Simulation summary

Compound	Symmetry	Functional	Result
CuAu-ordered Ga₂AsSb	#115	PBEsol+D3(BJ)+SOC	unit-cell volume 98.95 Å³; number of formula units Z 1; volume per atom 24.74 Å³
Li₂C₁₂ICl	#143	r2SCAN+rVV10	unit-cell volume 212.8 Å³; number of formula units Z 1